Crystal	Symmetry	Functional	Cell volume (12 atoms) [Å³]
Ag5Cl7	P-1, #2	r²SCAN+rVV10	268.2